| Compound | Space group | Case | Functional | Result |
|---|---|---|---|---|
| ordered Rb0.25K0.5Na0.25Br | No. 10 | in the RbK2NaI4 lattice | r²SCAN | lowest zone-center optical phonon frequency (negative if imaginary) -55.01 cm-1; average electronic part of the relative permittivity 2.269; mean long-wavelength refractive index 1.506 |
| KIrS2 | P-3m1 | - | SevenNet-l3i5 (machine-learned potential) | lowest zone-center optical phonon frequency (negative if imaginary) 82.27 cm-1 |
| CuAgGa2Br8 | No. 5 | at 6 GPa | r²SCAN | lowest zone-center optical phonon frequency (negative if imaginary) 30.50 cm-1; average electronic part of the relative permittivity 4.266; mean long-wavelength refractive index 2.065 |
| CsNa2InCl6 | No. 146 | - | PET-OMat-S (machine-learned potential) | lowest zone-center optical phonon frequency (negative if imaginary) 30.91 cm-1 |
| In3NAs2 | P3m1 | - | PET-OMat-S (machine-learned potential) | lowest zone-center optical phonon frequency (negative if imaginary) 33.88 cm-1 |
| AuIn2 | No. 225 | uniaxially strained by +1.6% along [111] | GGA-PBEsol | lowest zone-center optical phonon frequency (negative if imaginary) 114.5 cm-1 |
| LiAgAl2Te4 | No. 82 | - | GGA-PBEsol | lowest zone-center optical phonon frequency (negative if imaginary) 37.48 cm-1; average electronic part of the relative permittivity 7.566; mean long-wavelength refractive index 2.751 |
| CuPdAs | No. 129 | - | SOGGA11 | lowest zone-center optical phonon frequency (negative if imaginary) 46.88 cm-1 |
| Ag2HgGeTe4 | I-42m | +1% biaxial strain in the (100) plane | GGA-PBEsol | lowest zone-center optical phonon frequency (negative if imaginary) 24.14 cm-1 |
| La2CoSi | No. 160 | - | HSE | lowest zone-center optical phonon frequency (negative if imaginary) 76.12 cm-1 |
| Ti3Ni3Ge2Si | No. 189 | - | PET-OMat-S (machine-learned potential) | lowest zone-center optical phonon frequency (negative if imaginary) 95.52 cm-1 |
| Mo8Ru | No. 139 | - | SevenNet-0 (machine-learned potential) | lowest zone-center optical phonon frequency (negative if imaginary) 79.29 cm-1 |
| RhGe2 | No. 225 | - | r²SCAN | lowest zone-center optical phonon frequency (negative if imaginary) 162.1 cm-1 |
| Hg2GeTe4 | I-4 | - | optB88-vdW | lowest zone-center optical phonon frequency (negative if imaginary) 28.88 cm-1 |
| YRu2Ge2 | No. 139 | - | r²SCAN | lowest zone-center optical phonon frequency (negative if imaginary) 108.6 cm-1; phonon contribution to the basal-plane electrical resistivity at 300 K 26.62 μΩ-cm; phonon resistivity ρ_ph parallel to c at T = 300 K 13.76 μΩ-cm; e-ph coupling constant 0.301; mean free path l_e of conduction electrons at 300 K 7.834 nm |
| Ga3NAs2 | No. 119 | - | r²SCAN | lowest zone-center optical phonon frequency (negative if imaginary) 73.65 cm-1 |